Compound & Symmetry & Theory & E$_{f}$ [eV atom⁻¹] \\
\hline
Pb3MnTe4 & Pm-3m & r2SCAN+rVV10 & -0.42 \\